Simulation summary

| Formula | Symmetry | System | Method | Result |
|---|---|---|---|---|
| monoclinic AgCuFeF₆ | C2/c, no. 15 | T/K = 300 | r2SCAN+U | frequency below which heat is carried in 100 nm grains (50%) 47 cm-1; frequency below which heat is carried in 100 nm grains (90%) 195 cm-1 |
| triclinic C₁₁H₁₁CaNO₇ | P-1, no. 2 | - | r2SCAN+rVV10 | field gradient Vzz (Ca) 1.44 ×10²¹ V/m²; field gradient's asymmetry (Ca) 0.58; quadrupole coupling size (Ca) 1.42 MHz; highest NQR line (Ca) 0.293 MHz; field gradient Vzz (N) -7.12 ×10²¹ V/m²; field gradient's asymmetry (N) 0.10 |
| C26H32N4NiO4P2S4 | P-1 | - | r2SCAN+rVV10 | mean Bader basin volume (S) 30.4 Å³ |
| triclinic K₅CaNi₆O₁₂ | P1, no. 1 | - | r2SCAN+U | calculated least direct gap 0.53 eV |